compound & space group & case & method & maximum p-type thermoelectric figure of merit at 900 K (κL scaled from 300 K) \\
\hline
Ba₃BiN & P6₃/mmc & temperature: 300 & derived from AMSET without the carriers' screening of phonons (r²SCAN's bands fitted to HSE06's, with spin-orbit coupling), and from the phonons' Boltzmann equation (r²SCAN) & 0.72 \\